Simulation summary

| crystal | symmetry | theory | result |
|---|---|---|---|
| rhombohedral Ni2PF | R-3m, rhombohedral | PBEsol | cell volume (hexagonal axes, 12 atoms) 129.1 Å³ |
| MnPtSb | F-43m | vdW-DF-cx | unit cell volume 237.6 Å³; number of atoms in the cell 12 |
| tetragonal YScIn2N4 | I4/mmm, tetragonal | PET-OMat-S+D3(BJ) (machine-learned potential) | volume of the unit cell (16 atoms) 205.6 Å³; volume per atom 12.85 Å³ |
| cubic ZrNb3N4 | Pm-3m, cubic | r2SCAN | unit-cell volume 88.40 Å³; number of atoms in the cell 8 |
| Li3RhH6 | Pnma | r2SCAN | unit-cell volume (Z = 4) 337.6 Å³; volume per atom 8.440 Å³ |
| monoclinic Y4Mg7Ge6 | C2/m, monoclinic | r2SCAN | unit cell volume 738.8 Å³; number of formula units Z 2 |
| tetragonal ordered Ca0.5Sr0.5O | P4/mmm, tetragonal | PBE | unit-cell volume (4 atoms) 73.14 Å³ |
| SiAs | R3m | rVV10 | unit cell volume (hexagonal axes, 12 atoms) 282.7 Å³ |
| monoclinic YSc2In3Te6 | C2/m, monoclinic | r2SCAN | conventional cell volume (24 atoms) 766.1 Å³ |
| orthorhombic BaYAgTe3 | Cmcm, orthorhombic | r2SCAN+rVV10 | unit-cell volume (24 atoms) 769.2 Å³ |
| Cu4SiP8 | I41/a | HSE06 | cell volume V 854.9 Å³; number of atoms in the cell 52 |
| trigonal Sr2Ag6In | P-3m1, trigonal | OFR2 | volume of the conventional unit cell 202.7 Å³; number of atoms in the cell 9 |